{"compound": "Li2GeVO5", "space_group": "P4/nmm", "method": "r2SCAN+rVV10", "unit cell volume [Å³]": 188.6, "number of atoms in the cell": 18}
{"compound": "VSe₅", "space_group": "Cmcm", "method": "r2SCAN+rVV10", "unit cell volume [Å³]": 572.6, "number of atoms in the cell": 24}
{"compound": "ζ′-Ag₂Ga", "method": "DFT-PBE", "cell volume [Å³]": 155.6, "number of atoms in the cell": 9}
{"compound": "TlCoMn3O8", "space_group": "R3m", "method": "r2SCAN+rVV10", "unit cell volume (hexagonal axes) [Å³]": 546.0, "number of formula units Z": 3}
{"compound": "Ti₂Bi", "space_group": "I4/mmm", "method": "PET-OMat-S (machine-learned potential)", "cell volume V [Å³]": 248.3, "number of atoms in the cell": 12, "volume per atom [Å³]": 20.69}
{"compound": "ZrCo₄Al₈", "space_group": "I4/mmm", "method": "SevenNet-0 (machine-learned potential)", "volume of the conventional unit cell [Å³]": 360.8, "number of atoms in the cell": 26, "volume per atom [Å³]": 13.88}
{"compound": "L12 AuAg₃", "method": "DFT (r2SCAN)", "conventional cell volume (Z = 1) [Å³]": 69.24}
{"compound": "Ag₂PdPt₃S₈", "space_group": "P2/m", "method": "r2SCAN+rVV10", "volume of the unit cell [Å³]": 268.2, "number of formula units Z": 1}
{"compound": "Ta₃Ag", "space_group": "Cmmm", "method": "TM", "cell volume V [Å³]": 140.5, "number of atoms in the cell": 8}
{"compound": "C₂N₂Se₃", "space_group": "Pnma", "method": "rVV10", "unit-cell volume (Z = 4) [Å³]": 590.9}
{"compound": "BiB₂AsO₆", "space_group": "P1", "method": "hybrid DFT (HSE06)", "unit-cell volume [Å³]": 132.9, "number of formula units Z": 1}
{"compound": "Tl₅V₃Cl₁₂", "space_group": "P6̄2m", "method": "r2SCAN+U+rVV10", "volume of the conventional unit cell (20 atoms) [Å³]": 530.0}
{"compound": "1T-CrTe₂", "method": "rev-vdW-DF2", "cell volume V [Å³]": 76.02, "number of formula units Z": 1}
{"compound": "Si₂CGe", "space_group": "Pmm2", "method": "PET-OMAD-S (machine-learned potential)", "unit-cell volume (Z = 1) [Å³]": 61.64, "volume per atom [Å³]": 15.41}
{"compound": "V₂SiSe₅", "space_group": "P1̄", "method": "r2SCAN+rVV10", "conventional cell volume (Z = 8) [Å³]": 1476}
{"compound": "RhInBr₆", "space_group": "C2", "method": "rVV10", "unit cell volume [Å³]": 466.8, "number of formula units Z": 2}
{"compound": "FeCuAsI", "space_group": "C2/m", "method": "r2SCAN+rVV10", "unit cell volume (Z = 16) [Å³]": 1313, "volume per atom [Å³]": 20.52}
{"compound": "Ca₆AgIn", "space_group": "P6̄m2", "method": "MACE-MPA-0 (machine-learned potential)", "unit cell volume [Å³]": 260.5, "number of formula units Z": 1}
{"compound": "MgCd₂ZnO₄", "space_group": "R3m", "method": "DFT-PBEsol", "cell volume V (hexagonal axes) [Å³]": 332.8, "number of atoms in the cell": 24, "volume per atom [Å³]": 13.87}
{"compound": "AgBiS", "space_group": "P1", "method": "DFT (r2SCAN)", "cell volume (Z = 2) [Å³]": 159.0, "volume per atom [Å³]": 26.50}
{"compound": "FeGe₁₀", "space_group": "P3̄m1", "method": "DFT (r2SCAN)", "volume of the unit cell (Z = 1) [Å³]": 239.9}
{"compound": "La₃Cu₉Al₂", "space_group": "Immm", "method": "DFT (r2SCAN)", "unit-cell volume [Å³]": 492.0, "number of formula units Z": 2, "volume per atom [Å³]": 17.57}
{"compound": "BaSrTc₂O₆", "space_group": "Fm3̄m", "method": "DFT (r2SCAN)", "cell volume [Å³]": 511.2, "number of formula units Z": 4}
{"compound": "PbFCl-type NdSF", "method": "DFT-PBEsol", "cell volume V [Å³]": 102.9, "number of formula units Z": 2}